Computed values

* YAlGeO₅ (C2/c): r2SCAN number of electrons in occupied 4d states per Y atom 1.1, occupied Y 4d band center relative to the valence band maximum -3.17 eV, number of electrons in occupied 3p states per Al atom 0.7, occupied Al 3p band center relative to the valence band maximum -4.07 eV, number of electrons in occupied 4s states per Ge atom 0.5, occupied Ge 4s band center relative to the valence band maximum -7.69 eV
* VNiP (Pnma), (001) facet, terminated by V over P: r2SCAN m_loc of the uppermost V sites 1.64 μB
* PdZr2Te4 (C2/m): r2SCAN+rVV10 average interband dielectric loss factor ε″ over the 800–2500 nm band 26
* Fr2LiSbCl6 (Fm-3m): r2SCAN+rVV10 Vzz(Fr) 0.00 ×10²¹ V/m², Vzz(Li) 0.00 ×10²¹ V/m², Vzz(Sb) 0.00 ×10²¹ V/m², Vzz(Cl) 11.4 ×10²¹ V/m², (Vxx − Vyy)/Vzz at the Cl site 0.00, Cl NQCC (absolute value) 22.5 MHz
* ZnCN₂ (I-42d), -1% uniaxial strain along [110]: r2SCAN lowest Γ-point phonon frequency excluding acoustic modes (imaginary reported as negative) 56.98 1/cm, ⟨ε∞⟩ 3.480, zero-frequency electronic refractive index (directional average) 1.865
* Sc₄RhGa₂Al (R-3m): r2SCAN PDOS(EF) of scandium 3d orbitals per eV per atom of Sc 0.42, PDOS(EF) of rhodium 4d orbitals per eV per atom of Rh 0.55, PDOS(EF) of gallium 4s orbitals per eV per atom of Ga 0.040, PDOS(EF) of gallium 4p orbitals per eV per atom of Ga 0.20, PDOS(EF) of aluminum 3p orbitals per eV per atom of Al 0.21
* CdCON₂H₄Cl₂ (P-1), substitutional S on the N site, site 2i at 0.48 0.06 0.8: r2SCAN+rVV10 with HSE06 band edges E_ZPL (hole capture, initial charge -1) 2.83 eV, Franck–Condon relaxation energy on hole trapping by the -1 charge state 1.58 eV, PL peak position for radiative hole capture by the -1 charge state 1.25 eV, emission linewidth at room temperature for hole capture by the -1 charge state 0.74 eV
* Sr₂Zn₃O₅ (Immm), (010) facet, 6.3 Å film: HSE06 calculated minimum direct band gap 2.628 eV